| Formula | Space group | Case | Theory | Remark | Result |
|---|---|---|---|---|---|
| tetragonal barium magnesium disilicate | - | conduction electrons | r2SCAN + spin-orbit coupling | - | highest power factor normalised by the relaxation time at 300 K 2.9 ×10¹⁰ W/(m K² s); highest power factor normalised by the relaxation time at 600 K 7.9 ×10¹⁰ W/(m K² s); highest power factor normalised by the relaxation time at 900 K 14 ×10¹⁰ W/(m K² s) |
| CuMgInTe3 | Cm | p-type transport | r2SCAN + spin-orbit coupling | The undoped crystal's own electrons and holes change the coefficient by 10 μV/K or more up to 10¹⁸ per cm³ at 900 K, and the second set's often at heavier doping and lower temperature too. Those values hang on the gap, and on giving electrons and holes the same relaxation time. r2SCAN usually makes a gap too narrow. HSE06 gives these bands a gap of 1.24 eV | highest power factor normalised by the relaxation time at 300 K 7.6 ×10¹⁰ W/(m K² s); highest power factor normalised by the relaxation time at 600 K 20 ×10¹⁰ W/(m K² s); highest power factor normalised by the relaxation time at 900 K 32 ×10¹⁰ W/(m K² s) |
| PbSe2 | I4/mcm | holes | HSE06 + spin-orbit coupling | - | highest power factor normalised by the relaxation time at 300 K 8.5 ×10¹⁰ W/(m K² s); highest power factor normalised by the relaxation time at 600 K 25 ×10¹⁰ W/(m K² s); highest power factor normalised by the relaxation time at 900 K 42 ×10¹⁰ W/(m K² s) |
| Sr2Hf3O8 | C2/m | p-type transport | r2SCAN + spin-orbit coupling | - | highest power factor normalised by the relaxation time at 300 K 11 ×10¹⁰ W/(m K² s); highest power factor normalised by the relaxation time at 600 K 16 ×10¹⁰ W/(m K² s); highest power factor normalised by the relaxation time at 900 K 18 ×10¹⁰ W/(m K² s) |
| Cd2P3I | C2/c | p-type transport | r2SCAN + spin-orbit coupling | - | (PF/τ)_max (300 K, abs(S) ≥ 100 μV/K) 9.4 ×10¹⁰ W/(m K² s) |
| tungsten trioxide | P63/mcm | conduction electrons | r2SCAN + spin-orbit coupling | - | highest power factor normalised by the relaxation time at 300 K 10 ×10¹⁰ W/(m K² s); highest power factor normalised by the relaxation time at 600 K 27 ×10¹⁰ W/(m K² s); highest power factor normalised by the relaxation time at 900 K 44 ×10¹⁰ W/(m K² s) |
| potassium yttrium pyrophosphate | Cmcm | conduction electrons | r2SCAN + spin-orbit coupling | - | highest power factor normalised by the relaxation time at 300 K 3.0 ×10¹⁰ W/(m K² s); highest power factor normalised by the relaxation time at 900 K 15 ×10¹⁰ W/(m K² s) |
| La4N2Se2S | C2/m | p-type transport | HSE06 + spin-orbit coupling | - | highest power factor normalised by the relaxation time at 300 K 4.4 ×10¹⁰ W/(m K² s); highest power factor normalised by the relaxation time at 600 K 11 ×10¹⁰ W/(m K² s); highest power factor normalised by the relaxation time at 900 K 19 ×10¹⁰ W/(m K² s) |
| Sr3Ta6Si4O26 | P-62m | p-type transport | HSE06 + spin-orbit coupling | The holes are so heavy that they may hop rather than move in bands, which the calculation assumes | highest power factor normalised by the relaxation time at 300 K 7.3 ×10¹⁰ W/(m K² s); highest power factor normalised by the relaxation time at 600 K 6.2 ×10¹⁰ W/(m K² s); highest power factor normalised by the relaxation time at 900 K 7.2 ×10¹⁰ W/(m K² s) |
| half-Heusler LiInGe | F-43m | p-type transport | r2SCAN + spin-orbit coupling | The undoped crystal's own electrons and holes change the coefficient by 10 μV/K or more up to 10¹⁸ per cm³ at 300 K, up to 10¹⁹ at 600 K and up to 10²⁰ at 900 K, and the second set's often at heavier doping and lower temperature too. Those values, of which some even have their sign reversed, hang on the gap, and on giving electrons and holes the same relaxation time. r2SCAN can close a real gap | highest power factor normalised by the relaxation time at 300 K 8.5 ×10¹⁰ W/(m K² s); highest power factor normalised by the relaxation time at 600 K 28 ×10¹⁰ W/(m K² s); highest power factor normalised by the relaxation time at 900 K 52 ×10¹⁰ W/(m K² s) |
| Cu3VTe3S | R3m | p-type transport | HSE06 + spin-orbit coupling | - | highest power factor normalised by the relaxation time at 300 K 5.5 ×10¹⁰ W/(m K² s); highest power factor normalised by the relaxation time at 600 K 17 ×10¹⁰ W/(m K² s); highest power factor normalised by the relaxation time at 900 K 29 ×10¹⁰ W/(m K² s) |
| ZrSiSe | P4/nmm | holes | r2SCAN + spin-orbit coupling | The undoped crystal's own electrons and holes change the coefficient by 10 μV/K or more up to 10²⁰ per cm³ at 300 K, up to 10²⁰ at 600 K and up to 10²¹ at 900 K, and the second set's often at heavier doping and lower temperature too. Those values hang on the overlap, and on giving electrons and holes the same relaxation time. r2SCAN can close a real gap. HSE06 gives these bands no gap | highest power factor normalised by the relaxation time at 300 K 35 ×10¹⁰ W/(m K² s); highest power factor normalised by the relaxation time at 600 K 72 ×10¹⁰ W/(m K² s); highest power factor normalised by the relaxation time at 900 K 82 ×10¹⁰ W/(m K² s) |